Simulation summary

Formula  Symmetry  Functional  Result
antiperovskite Mn₄N  Pm3̄m, No. 221  DFT-r2SCAN  noncollinear stabilization energy relative to the most stable collinear configuration 45.4 meV per magnetic atom; energy gain of noncollinear order at fixed geometry 37.4 meV per magnetic atom; energy gain of noncoplanar order over the lowest coplanar or collinear state 11.3 meV per magnetic atom; energy gain ΔE of the lowest spin order identified, collinear or noncollinear, vs. the candidate's own order 45.4 meV per magnetic atom; ∠(Si, Sj) for the closest spins that are neither parallel nor antiparallel 129 °; net magnetisation per magnetic atom with non-collinear spins allowed 0.00 μ_B
Mn₃B₄  Immm, No. 71  DFT (LDA)  noncollinear stabilization energy relative to the most stable collinear configuration 0.0 meV per magnetic atom; energy gain of noncollinear order at fixed geometry 0.0 meV per magnetic atom; energy gain of noncoplanar order over the lowest coplanar or collinear state 0.0 meV per magnetic atom; energy gain ΔE of the lowest spin order identified, collinear or noncollinear, vs. the candidate's own order 8.0 meV per magnetic atom; net magnetisation per magnetic atom with non-collinear spins allowed 0.70 μ_B; magnetization allowing for noncollinear spins 0.43 T